Simulation summary

## RhAuCd2In2 [P4/mmm, no. 123], superlattice with a 4 + 4 repeat
HSE06 results
theoretical energy gap: 0.00 eV

## RbNaLi2Te2 [P4mm, no. 99]
r²SCAN results
theoretical smallest valence-to-conduction band gap at the same k-point: 2.472 eV

## La4NiGe [C2/c, no. 15]
r²SCAN results
principal component of the electric field gradient at the nickel site: 10.4 ×10²¹ V/m²
asymmetry parameter η of the Ni EFG tensor: 0.65
modulus of the nickel nuclear quadrupole coupling e²Qq/h: 40.6 MHz
highest pure quadrupole resonance frequency of nickel: 21.7 MHz
principal component of the electric field gradient at the germanium site: 6.28 ×10²¹ V/m²
asymmetry parameter η of the Ge EFG tensor: 0.19

## Cu2GeS3 [Imm2, no. 44], holes
HSE06 + SOC results
peak thermoelectric power factor per relaxation time at 300 K: 11 ×10¹⁰ W/(m K² s)
peak thermoelectric power factor per relaxation time at 600 K: 22 ×10¹⁰ W/(m K² s)
peak thermoelectric power factor per relaxation time at 900 K: 36 ×10¹⁰ W/(m K² s)